Calculated properties

1. Ag₅Au (Amm2): r2SCAN meta-GGA G 28.9 GPa, Young's modulus E 79.8 GPa, lateral contraction ratio ν 0.38, volumetric mass density 11.7 g/cm³, bulk modulus 110 GPa, A^U 0.29
2. Na₄Se₃S (P3m1): r2SCAN meta-GGA calculated bandgap 0.98 eV
3. Zr₃Ga (Pm3̄n): r2SCAN meta-GGA local magnetic moment on Zr 0.04 Bohr magnetons
4. Ag₂NiAl₃ (P3m1): EAM (force field) (remark: doubtful: it relaxed to a cell whose proportions differ from the given one's by over 8%) bulk modulus B0 103 GPa
5. YMoB₄ (Pbam), at 600 K: r2SCAN meta-GGA lattice thermal conductivity along the a axis within a single 100 nm grain 10 W/m·K, lattice contribution to the thermal conductivity along b within one grain of size 100 nm 8.5 W/m·K, phonon thermal conductivity in the c direction inside one 100 nm grain 9.2 W/m·K
6. LaNiRhGe₂ (P4/nmm): r2SCAN meta-GGA DOS at the Fermi level 0.38 per eV per atom
7. CoSn4 (Ccce): r2SCAN meta-GGA volumetric mass density 7.92 g/cm³, formation energy with respect to competing phases 87 meV per atom, atomisation energy per atom 3.47 eV per atom, N(EF) 0.38 per eV per atom
8. TiNbSbO₆ (010) surface (P1̄), terminated by O over O and O: r2SCAN meta-GGA calculated band gap energy at the crystal face 2.59 eV
9. SrBiF₅ (Pbcm): r²SCAN shifted to the HSE06 gap+SOC static index of refraction (electronic only) 1.64, high-frequency dielectric constant 2.70, index of refraction at 589 nm 1.66, birefringence Δn at long wavelengths 0.043, birefringence at a wavelength of 589 nm 0.046, Abbe value 46
10. La₂SiAt₂ (P3̄m1): r²SCAN+rVV10 first-neighbor distance r(La–Si) 3.08 Å, first-neighbor distance r(La–At) 3.39 Å
11. Mg₂LaHgP₃ (P6₃/mmc), +2.4% uniaxial strain along [11-20]: DFT-LDA strain-induced change in total energy 3.635 meV per atom, σ_uniaxial (tensile > 0) 2.390 GPa
12. Sr₂RhCuZn₆ (Fm3̄m): r2SCAN meta-GGA average Bader volume per Sr atom 20.6 Å^3, average Bader volume per Rh atom 23.1 Å^3, average Bader volume per Cu atom 16.5 Å^3, average Bader volume per Zn atom 21.8 Å^3
13. C₁₆H₁₅FN₂O₄ (P1̄): r²SCAN+rVV10 VB1–VB2 splitting 0.07 eV
14. SnO₂ (101) covered by Na₃P (101̄0): r²SCAN+rVV10 with HSE06 band edges valence-band edge of Na₃P above that of SnO₂ 2.99 eV, conduction-band edge of Na₃P above that of SnO₂ 1.30 eV
15. AgGeSiTe₄ (Pbcm): r²SCAN+rVV10 volumetric mass density 5.37 g/cm³, formation energy with respect to competing phases 21 meV per atom, atomisation energy per atom 3.20 eV per atom
16. Ga2SnTe (I-42d), +1.5% uniaxial strain along [100]: PET-OMat-S (machine-learned potential) strain-induced change in total energy 0.787 meV per atom, σ_uniaxial (tensile > 0) 0.528 GPa